With DFT-r2SCAN, we obtain for a (11-2)-oriented surface of Mo2Y5O12 (space group #12) a r2SCAN E_ads(H2, molecular) of -0.14 eV.